DFT results

According to r²SCAN+rVV10, Ra$_{2}$Ca$_{2}$Bi$_{2}$O (radium calcium bismuth oxide) in I4/mmm has a Ca–O nearest-neighbor distance of 2.50 Å, a Ra–O nearest-neighbor distance of 3.00 Å and a Ca–Bi nearest-neighbor distance of 3.37 Å.
At the DFT-r2SCAN level, RbYS$_{4}$ (rubidium yttrium sulfide) in P4/nbm shows a cell volume per atom of 24.4 A^3/atom.
According to r²SCAN+rVV10, WMoTe$_{3}$Se in P$\bar{6}$m2 (at T = 600 K) has a frequency ω at which the normalized cumulative κ$_{L}$ reaches 50% of 56 cm^-1 and a frequency ω at which the normalized cumulative κ$_{L}$ reaches 90% of 95 cm^-1.
At the DFT-r2SCAN level, La$_{2}$Ir$_{3}$AuSi$_{4}$ (lanthanum iridium gold silicide) in P$\bar{4}$m2 shows a La 5d contribution to N(E$_{F}$) in states per eV per La atom of 0.60, a La 4f contribution to N(E$_{F}$) in states per eV per La atom of 0.068, an Ir 5d contribution to N(E$_{F}$) in states per eV per Ir atom of 0.49, an Au 5d contribution to N(E$_{F}$) in states per eV per Au atom of 0.15 and a Si 3p contribution to N(E$_{F}$) in states per eV per Si atom of 0.35.
At the DFT-r2SCAN level, SrAgIrF6 in P-31c shows a cell volume per atom of 14.1 A^3/atom.
According to r²SCAN+rVV10, C$_{16}$H$_{23}$N$_{3}$O$_{5}$ in P1 has a calculated energy gap of 2.87 eV.
According to DFT-r2SCAN, a disordered solid solution of Rh$_{0.25}$Pd$_{0.75}$Te in P6$_{3}$/mmc has a mixing enthalpy of -1.6 meV per atom, an interaction parameter Ω of -0.017 eV per shared site, a density ρ of 9.08 g/cc and a (V − V$_{Vegard}$)/V$_{Vegard}$ of 0.2 %.
At the DFT-r2SCAN level, Y2Ni3B6 in Cmmm shows a shear modulus G of 147 GPa, a tensile modulus of 353 GPa, a Poisson's coefficient ν of 0.20, a density ρ of 6.03 g/cc, a bulk modulus of 195 GPa and an A^U of 0.06.
At the DFT-r2SCAN level, BiOF in R$\bar{3}$m shows a distance to the convex hull of 32 meV per atom, a cohesion energy of 3.91 eV/atom, a density ρ of 8.72 g/cc and a formation energy with SOC of -1.742 eV/atom. In experiments on BiOF (zavaritskite, P4/nmm), the density is 9.21 g/cm³ (from X-ray cell).
According to DFT-r2SCAN, HfPd$_{9}$Zn$_{2}$ intermetallic in P4/mmm has a zz component of the Hf electric-field-gradient tensor in its principal axis system of -2.32 ×10²¹ V/m², a η$_{Q}$(Hf) of 0.00, a Hf quadrupolar coupling magnitude of 189 MHz, a frequency of the uppermost Hf NQR line of 40.5 MHz, a zz component of the Zn electric-field-gradient tensor in its principal axis system of 0.20 ×10²¹ V/m² and a η$_{Q}$(Zn) of 0.00.
According to DFT-r2SCAN, TaVFe$_{2}$Sb$_{2}$ (tantalum vanadium iron antimonide) in Pm has a linear pressure coefficient of E$_{g}$ of 45.5 meV/GPa, a calculated change in band gap per unit volumetric strain of -6.00 eV, a calculated rate of change of the minimum vertical gap with the natural logarithm of volume of -6.74 eV, a log-log slope of magnetic moment versus volume of 13.9 and a bulk modulus of 132 GPa.
At the r²SCAN+rVV10 shifted to the HSE06 gap level, Sr$_{5}$Se$_{4}$S in I4/mmm shows a direct absorption onset at α = 1 μm⁻¹ of 3.63 eV, a calculated excess of the optical onset over the energy gap of 0.54 eV, a direct absorption onset at α = 10 μm⁻¹ of 3.83 eV, a coefficient of direct absorption for 589 nm light of 0.00 per μm and a photovoltaic efficiency limit of a 0.5 μm film from direct optical transitions of 0.8 %.
At the DFT-PBEsol level, CdO in P63/m shows a lowest zone-center optical phonon frequency (negative if imaginary) of 40.73 cm^-1.
According to DFT-r2SCAN, arsenic incorporated on the nitrogen sublattice (AsN) in Sc$_{3}$AlN$_{2}$ (scandium aluminum nitride) in P6$_{3}$/mmc (substitution level 1/16) has a unit-cell parameter a of 3.237 Å, a c of 19.79 Å, an average distance from the dopant site to its 6 nearest neighbors of 2.446 Å and an atomic volume change ΔΩ/Ω$_{0}$ of 3.027 %.
At the vdW-DF-cx level, La$_{2}$O$_{2}$(SO$_{4}$) in C2/c shows an E$_{f}$ of -2.83 eV/atom.
According to r²SCAN+rVV10, C$_{34}$H$_{28}$O$_{2}$ in P$\bar{1}$ has an n-type DOS effective mass of 8.0 m0, a CB effective density of states at room temperature of 5.7e+20 cm^-3, an energy difference between the first and second conduction bands of 0.17 eV, an effective hole mass of 25 m0, a hole DOS mass m$_{dh}$ of 10 m0 and an effective DOS N$_{v}$ (T = 300 K) of 8.3e+20 cm^-3.
At the DFT-r2SCAN level, TaIrZn in Cmcm shows a shear modulus G of 80.9 GPa, a tensile modulus of 217 GPa, a Poisson's coefficient ν of 0.34, a density ρ of 15.5 g/cc, a bulk modulus of 225 GPa and an A^U of 0.51.
At the DFT-r2SCAN level, Zr2ZnP in Amm2 shows a cell volume per atom of 17.6 A^3/atom.
According to DFT-r2SCAN, Sm$_{2}$Si$_{2}$O$_{7}$ in P2$_{1}$/c has a bulk elastic modulus of 115 GPa.
According to r²SCAN+SOC, holes in KMgP in P4/nmm has a peak relaxation-time-normalized power factor at room temperature of 24 ×10¹⁰ W/(m K² s), a peak relaxation-time-normalized power factor at 600 K of 52 ×10¹⁰ W/(m K² s) and a peak relaxation-time-normalized power factor at 900 K of 73 ×10¹⁰ W/(m K² s).
According to r²SCAN+U, MnVSbO6 in Pbcn (at 600 K) has a frequency ω at which the normalized cumulative κ$_{L}$ reaches 50% of 79 cm^-1 and a frequency ω at which the normalized cumulative κ$_{L}$ reaches 90% of 234 cm^-1.
At the DFT-r2SCAN level, Y2MgNi2 in Immm shows a bare intraband plasma frequency ħω_p of 3.93 eV, a smallest principal value of unscreened ħω_p of 3.15 eV, a lowest-energy plasmon of 12.63 eV, a localized surface plasmon resonance quality factor −ε$_{1}$/ε$_{2}$ at 633 nm of 0.20, a solar absorptance α$_{s}$ (opaque) of 40 % and a luminous transmittance of a 10 nm thick film of 28 %.
At the DFT-r2SCAN level, the (001) surface of Er2Ni2Al in Immm shows a r2SCAN E$_{ads}$(N$_{2}$, molecular) of -0.77 eV.
At the DFT-HSE06 level, KBaPS$_{4}$ in Pnma shows a high-frequency dielectric constant of 3.73, an optical refractive index of 1.93, a Δn of 0.064, a below-gap reflectance of 0.101 and an electronic polarizability α$_{e}$ of 21.8 Å³ per formula unit.